Computed values

Compound	Theory	Effective mass of electrons [m₀]
spinel Lu₂CdS₄	r2SCAN meta-GGA	0.27